Computed values

r2SCAN run on Au2PtIn in I-4m2 finished: formation energy = -0.2 eV/atom
r2SCAN run on orthorhombic RuCoPS in Pmn2₁ finished: formation energy = -0.4 eV/atom
r2SCAN run on trigonal Al₇Mg₂ in P3̄1m finished: formation energy = 0.0 eV/atom
r2SCAN run on orthorhombic TaCr₃Ag₂S₈ in P222₁ finished: formation energy = -0.9 eV/atom
r2SCAN run on monoclinic Hf₁₇Ge₁₈ in P2₁ finished: formation energy = -0.6 eV/atom
LDA run on orthorhombic WLaO₄ in Cmmm (remark: doubtful: it includes the strain energy of another functional's geometry) finished: formation energy = -2.8 eV/atom
r2SCAN run on monoclinic Cd₃SnS₄ in Pm finished: formation energy = -0.6 eV/atom
r²SCAN+rVV10 run on Sr2ScO3Br in P4/nmm finished: formation energy = -3.3 eV/atom
r2SCAN run on monoclinic ScAg₅F₈ in C2 finished: formation energy = -2.0 eV/atom
PBEsol run on tetragonal Mn₂LuPbTe₈ in P4mm finished: formation energy = -0.3 eV/atom
r2SCAN run on perovskite-type Rh₃LaB finished: formation energy = -0.7 eV/atom
r2SCAN run on orthorhombic ReAcLi₂N₄ in Pmn2₁ finished: formation energy = -1.0 eV/atom
r²SCAN+U run on orthorhombic NiCu₃O₆ in Ibca finished: formation energy = -0.7 eV/atom
r2SCAN run on hexagonal HfSe in P6̄m2 finished: formation energy = -1.3 eV/atom
HSE06 run on tetragonal W₅Ta₄ in I4/mmm finished: formation energy = -0.1 eV/atom
r²SCAN+SOC run on hexagonal VHf₃N₄ in P6̄m2 finished: formation energy = -1.6 eV/atom
r²SCAN+rVV10 run on trigonal BiCaTlI₆ in P312 finished: formation energy = -1.0 eV/atom
HSE06 run on rhombohedral In₄CuSb₄S in R3m finished: formation energy = -0.1 eV/atom
r²SCAN+rVV10 run on rhombohedral GaCuCs₅Sb₃ in R3m finished: formation energy = -0.4 eV/atom
r2SCAN run on hexagonal Ga₃MnY₂ in P6₃/mmc finished: formation energy = -0.6 eV/atom
r2SCAN run on cubic SnCoTcTi in F4̄3m finished: formation energy = -0.3 eV/atom
AM05 run on PrRu4P12 in Im-3 finished: formation energy = -0.8 eV/atom
MACE-MPA-0 (machine-learned potential) run on cubic AlCe₃N in Pm3̄m finished: formation energy = -0.8 eV/atom
r2SCAN run on tetragonal ZnPt₃Zr₂ in P4mm finished: formation energy = -1.0 eV/atom